formula	space group	functional	reflectance at a wavelength of 450 nm [%]	reflectance at a wavelength of 550 nm [%]	reflectance at a wavelength of 633 nm [%]	reflectance at a wavelength of 650 nm [%]
MnRu4Al3	Pmmm	r²SCAN	44	45	50	52
La4Te3	I-43d	r2SCAN+rVV10	20	44	68	68